calcite-type manganese carbonate by GGA-PBEsol -> spin contribution to the Mn magnetic moment 4.11 Bohr magnetons; vs measured: ordered moment = 5 μB (calcite, for Mn)